First-principles data

| formula | space group | method | result |
|---|---|---|---|
| Sc6P3SeS2 | C2/m | r²SCAN | mean Bader charge (Sc) 1.68 e; mean Bader charge (P) -1.88 e; mean Bader charge (Se) -1.41 e; mean Bader charge (S) -1.50 e |
| AlAuCu2Se4 | I-42m | r²SCAN | mean Bader charge (Cu) 0.50 e; mean Bader charge (Au) 0.10 e; mean Bader charge (Al) 2.19 e; mean Bader charge (Se) -0.82 e |